CuLa3O2Se3 [Pnma] by r2SCAN => energy above the ground-state hull 0.0 meV per atom, cohesive energy E_c 5.81 eV/atom, ρ 6.58 g/cm³
vanadium iron aluminum silicide VFe4AlSi2 [R-3m] by r2SCAN => energy above the ground-state hull 0.0 meV per atom, cohesive energy E_c 4.89 eV/atom, ρ 6.95 g/cm³
nickel gold fluoride NiAu2F8 [C2] by r2SCAN+U+rVV10 => energy above the ground-state hull 48 meV per atom, ρ 6.61 g/cm³, ΔH_f (incl. SOC) -1.458 eV/atom
cesium thallium iron chloride CsTl2FeCl5 [I4/mcm] by r2SCAN+U+rVV10 => energy above the ground-state hull 24 meV per atom, ρ 4.89 g/cm³, ΔH_f (incl. SOC) -1.412 eV/atom
Ho2O3 [C2/m] by r2SCAN (remark: 4f levels left out) => energy above the ground-state hull 31 meV per atom, ρ 9.36 g/cm³ [observed: Ho2O3 (cubic, Ia-3): density 8.36 g/cm³]
Cs3Pb2Br4Cl3 [Imm2] by r2SCAN+rVV10 => energy above the ground-state hull 26 meV per atom, cohesive energy E_c 3.24 eV/atom, ρ 4.31 g/cm³, ΔH_f (incl. SOC) -1.657 eV/atom
Ce3CdAlS7 [P63] by r2SCAN => energy above the ground-state hull 20 meV per atom, cohesive energy E_c 5.01 eV/atom, ρ 4.71 g/cm³
MgN2Cl2 [C2/m] by r2SCAN+rVV10 => energy above the ground-state hull 4 meV per atom, cohesive energy E_c 4.16 eV/atom, ρ 1.94 g/cm³
C8H6MoO3 [P21/c] by r2SCAN+rVV10 => energy above the ground-state hull 342 meV per atom, cohesive energy E_c 5.28 eV/atom, ρ 2.00 g/cm³
C15H13MnN2O4 [P-1] by r2SCAN+rVV10 => energy above the ground-state hull 277 meV per atom, cohesive energy E_c 5.08 eV/atom, ρ 1.64 g/cm³
La2O4 [Amm2] by r2SCAN => energy above the ground-state hull 69 meV per atom, cohesive energy E_c 6.28 eV/atom, ρ 6.11 g/cm³
Rb2Y2USe6 [C2/m] by r2SCAN+rVV10 => energy above the ground-state hull 5 meV per atom, cohesive energy E_c 4.85 eV/atom, ρ 4.89 g/cm³, ΔH_f (incl. SOC) -1.899 eV/atom
cesium barium vanadium sulfide CsBaVS4 [Pnma] by r2SCAN+rVV10 => energy above the ground-state hull 0.0 meV per atom, cohesive energy E_c 4.56 eV/atom, ρ 3.69 g/cm³
KRbGeSe2S [C2/m] by r2SCAN+rVV10 => energy above the ground-state hull 0.0 meV per atom, cohesive energy E_c 3.44 eV/atom, ρ 3.45 g/cm³
gadolinium copper oxide GdCu2O4 [I41/a] by r2SCAN => energy above the ground-state hull 0.0 meV per atom, cohesive energy E_c 5.17 eV/atom, ρ 7.43 g/cm³
Hg2PbTeO6 [R-3] by r2SCAN => energy above the ground-state hull 42 meV per atom, cohesive energy E_c 3.16 eV/atom, ρ 9.53 g/cm³, ΔH_f (incl. SOC) -0.810 eV/atom
C18H16N2O2 [P-1] by r2SCAN+rVV10 => energy above the ground-state hull 199 meV per atom, cohesive energy E_c 5.14 eV/atom, ρ 1.40 g/cm³
Sr2Mn(BO3)2 [C2/m] by r2SCAN+U => energy above the ground-state hull 0.0 meV per atom, ρ 4.44 g/cm³
C17H16O4S2 [C2/c] by r2SCAN+rVV10 => energy above the ground-state hull 240 meV per atom, cohesive energy E_c 4.92 eV/atom, ρ 1.53 g/cm³
NpTlSbO6 [Imma] by r2SCAN => energy above the ground-state hull 12 meV per atom, cohesive energy E_c 4.98 eV/atom, ρ 7.15 g/cm³, ΔH_f (incl. SOC) -2.091 eV/atom
Mn3ZnCaSi5O15 [P-1] by r2SCAN+U => energy above the ground-state hull 2 meV per atom, ρ 3.70 g/cm³
YMn2PaO8 [C2] by r2SCAN+U => energy above the ground-state hull 92 meV per atom, ρ 6.80 g/cm³, ΔH_f (incl. SOC) -2.893 eV/atom
Ga2Cs2P2S9 [Pmn21] by r2SCAN+rVV10 => energy above the ground-state hull 0.0 meV per atom, cohesive energy E_c 3.69 eV/atom, ρ 2.93 g/cm³
ScKGe2O6 [C2/c] by r2SCAN => energy above the ground-state hull 0.0 meV per atom, cohesive energy E_c 5.40 eV/atom, ρ 4.10 g/cm³
scandium neptunium molybdenum oxide ScNpMoO6 [P42nm] by r2SCAN+U => energy above the ground-state hull 134 meV per atom, ρ 6.86 g/cm³
AlVO4 [C2/m] by r2SCAN => energy above the ground-state hull 11 meV per atom, cohesive energy E_c 6.12 eV/atom, ρ 3.70 g/cm³
Ag2PtF6 [P42/mnm] by r2SCAN => energy above the ground-state hull 0.0 meV per atom, cohesive energy E_c 3.31 eV/atom, ρ 6.19 g/cm³, ΔH_f (incl. SOC) -1.464 eV/atom
CsGeICl2 [Cm] by r2SCAN+rVV10 => energy above the ground-state hull 20 meV per atom, cohesive energy E_c 3.14 eV/atom, ρ 3.78 g/cm³, ΔH_f (incl. SOC) -1.352 eV/atom
TiOF2 (titanium oxydifluoride) [C2221] by r2SCAN => energy above the ground-state hull 28 meV per atom, cohesive energy E_c 5.86 eV/atom, ρ 3.40 g/cm³ [observed: TiOF2 (cubic, Pm-3m): density 3.09 g/cm³ (X-ray diffraction)]
cerium scandium sulfide CeSc3S6 [P21/m] by r2SCAN => energy above the ground-state hull 22 meV per atom, cohesive energy E_c 5.62 eV/atom, ρ 3.70 g/cm³
Ca4PS2 [Cmcm] by r2SCAN+rVV10 => energy above the ground-state hull 85 meV per atom, cohesive energy E_c 4.47 eV/atom, ρ 2.42 g/cm³
TlB3O5 (thallium triborate) [P212121] by r2SCAN => energy above the ground-state hull 0.0 meV per atom, cohesive energy E_c 6.21 eV/atom, ρ 4.76 g/cm³, ΔH_f (incl. SOC) -2.318 eV/atom